formula  symmetry  case  theory  remark  result
ZnS  P63mc  +1% uniaxial strain along [1-100]  GGA-PBEsol  -  E_strain 0.595 meV per atom; uniaxial stress (tension positive) 1.004 GPa
ZnO2  Pa-3  +1% axial strain in the [110] direction  PET-OMat-S+D3(BJ) (machine-learned potential)  -  E_strain 0.440 meV per atom; uniaxial stress (tension positive) 1.460 GPa
galena (PbS)  -  +2% biaxial strain parallel to (111), zero out-of-plane strain  WC  -  E_strain 8.363 meV per atom; direction-averaged in-plane stress σip (positive for tension) 2.460 GPa
C14H18Br2At2N2  P-1  +0.75% axial strain in the [100] direction  PET-MAD-S 1.6 (machine-learned potential)  -  E_strain 0.012 meV per atom; uniaxial stress (tension positive) 0.030 GPa
RhAgRb2H6  P-3m1  -3% (0001) biaxial strain  r²SCAN  -  E_strain 4.626 meV per atom; direction-averaged in-plane stress σip (positive for tension) -1.622 GPa
RhTiAs  F-43m  +1% axial strain in the [111] direction  r²SCAN  -  E_strain 0.964 meV per atom; uniaxial stress (tension positive) 1.990 GPa
SbSe2  C2/m  +2% biaxial strain in the (001) plane, other dimensions held  PET-OMAD-S+D3(BJ) (machine-learned potential)  -  E_strain 6.897 meV per atom; direction-averaged in-plane stress σip (positive for tension) 2.187 GPa
hexagonal ZnTe  P63mc  [0001]–[1-100] shear strain: +2.25%  PBEsol+D3  -  E_strain 0.791 meV per atom; shear stress 0.403 GPa
NiWSe4  P2/c  -1.5% uniaxial strain along [100]  SevenNet-l3i5 (machine-learned potential)  -  E_strain 0.780 meV per atom; uniaxial stress (tension positive) -0.856 GPa
Ge2ZrF8  C2/m  +0.5% axial strain in the [010] direction  r²SCAN+rVV10  -  E_strain -0.054 meV per atom; uniaxial stress (tension positive) 0.565 GPa
ordered In0.5Al0.25Ga0.25S  Cm  +1% biaxial strain parallel to (010), zero out-of-plane strain  r²SCAN+SOC  -  E_strain 1.208 meV per atom; direction-averaged in-plane stress σip (positive for tension) 0.785 GPa
ordered Hg0.75Zn0.25Se  R3m  +1% (11-20) biaxial strain  r²SCAN  -  E_strain 1.389 meV per atom; direction-averaged in-plane stress σip (positive for tension) 0.808 GPa
Ga5In2P6Sb  R3m  +2.25% biaxial strain parallel to (0001), zero out-of-plane strain  r²SCAN  -  E_strain 12.03 meV per atom; direction-averaged in-plane stress σip (positive for tension) 3.668 GPa
B20 AlPt  -  +1.5% axial strain in the [110] direction  MACE-MPA-0 (machine-learned potential)  -  E_strain 1.781 meV per atom; uniaxial stress (tension positive) 2.527 GPa
ordered Ta0.75Nb0.25FeCoGa  P-43m  +3% (111) biaxial strain  GGA-PBEsol  doubtful  E_strain 28.50 meV per atom
Zn3SSeTe  Cm  [001]–[010] shear strain: +2.25%  LDA  -  E_strain 1.487 meV per atom; shear stress 0.948 GPa
Li10N3Br  P-6m2  +2% biaxial strain parallel to (0001), zero out-of-plane strain  r²SCAN  -  E_strain 3.134 meV per atom; direction-averaged in-plane stress σip (positive for tension) 2.399 GPa
β-GaCo  -  +1% (111) biaxial strain  MACE-MPA-0 (machine-learned potential)  -  E_strain 2.546 meV per atom; direction-averaged in-plane stress σip (positive for tension) 3.344 GPa
Ti3Zn2Ga  P4/mmm  -0.75% biaxial strain in the (001) plane  PET-OMat-S (machine-learned potential)  -  E_strain 0.541 meV per atom; direction-averaged in-plane stress σip (positive for tension) -0.759 GPa
NiY6Ge2  P-62m  +2% biaxial strain parallel to (10-10), zero out-of-plane strain  PET-OMAD-S (machine-learned potential)  -  E_strain 7.985 meV per atom; direction-averaged in-plane stress σip (positive for tension) 2.536 GPa
CdSbO2F  P21/m  +0.5% (100) biaxial strain  LDA  -  E_strain 0.328 meV per atom; direction-averaged in-plane stress σip (positive for tension) 0.708 GPa
β-AuSe  -  +1.5% axial strain in the [001] direction  HSE06+D3(BJ)  -  E_strain 0.468 meV per atom; uniaxial stress (tension positive) 0.436 GPa
LaCuO2  P63/mmc  -0.5% biaxial strain in the (0001) plane  PBEsol+D3(BJ)  -  E_strain 0.575 meV per atom; direction-averaged in-plane stress σip (positive for tension) -0.899 GPa
Ir2Sc3YMg4  Amm2  -0.75% (010) biaxial strain  r²SCAN  -  E_strain 0.425 meV per atom; direction-averaged in-plane stress σip (positive for tension) -0.469 GPa